First-principles data

1. tetragonal AlGa<sub>2</sub>Y (#123): r²SCAN incompressibility 74 GPa
2. rhombohedral SnLa<sub>2</sub>PbO<sub>6</sub> (#146): MACE-MPA-0+D3(BJ) (machine-learned potential) incompressibility 105 GPa
3. monoclinic Ni<sub>3</sub>CoSi<sub>4</sub> (#11): r²SCAN incompressibility 190 GPa
4. trigonal NbNiTe (#156): BEEF-vdW incompressibility 102 GPa
5. monoclinic Bi<sub>2</sub>GaMg<sub>3</sub> (#12): r2SCAN+rVV10 incompressibility 45 GPa
6. Ba2O2Te (C2/m): HISS incompressibility 46 GPa
7. Zr4Ni3Ir (Pmm2): r²SCAN incompressibility 156 GPa
8. tetragonal Ru<sub>4</sub>Mg<sub>17</sub>Ce<sub>2</sub> (#121): r²SCAN incompressibility 56 GPa
9. Co3Be5 (Cmmm): r²SCAN incompressibility 193 GPa
10. tetragonal Ag<sub>4</sub>Mg<sub>8</sub>La (#139): r²SCAN incompressibility 56 GPa
11. Ti4RhAg (P4/mmm): r²SCAN incompressibility 142 GPa
12. tetragonal ScCuBa<sub>2</sub>O<sub>4</sub> (#123): r²SCAN incompressibility 97 GPa
13. monoclinic HfScO<sub>3</sub>F (#14): r2SCAN+rVV10 incompressibility 173 GPa
14. Sr2Au2Sn (P4/mbm): r2SCAN+rVV10 incompressibility 51 GPa
15. cubic RuNiBa<sub>2</sub>O<sub>6</sub> (#225): r2SCAN+U incompressibility 143 GPa
16. rhombohedral CuNi<sub>2</sub>Si<sub>4</sub> (#166): r²SCAN incompressibility 152 GPa
17. hexagonal ZnAuRh<sub>2</sub>Ba<sub>4</sub> (#187): r2SCAN+rVV10 incompressibility 23 GPa
18. Na3UN3 (I4/mcm): r²SCAN incompressibility 78 GPa
19. tetragonal Rh<sub>3</sub>InS<sub>6</sub> (#141): r2SCAN+rVV10 incompressibility 93 GPa
20. BaRh6B4 (P6/mmm): r²SCAN incompressibility 188 GPa
21. orthorhombic RhZrHf (#63): r²SCAN incompressibility 148 GPa
22. rhombohedral H<sub>3</sub>SBr (#160): PET-MAD-S 1.6+D3(BJ) (machine-learned potential) (remark: doubtful: it relaxed to a cell whose proportions differ from the given one's by over 8%) incompressibility 16 GPa
23. wurtzite indium arsenide (#186): MACE-MPA-0+D3(BJ) (machine-learned potential) incompressibility 58 GPa; vs experiment: InAs (F-43m): bulk modulus = 57.94 GPa
24. rhombohedral SnNi<sub>4</sub> (#166): PET-OMat-S (machine-learned potential) incompressibility 141 GPa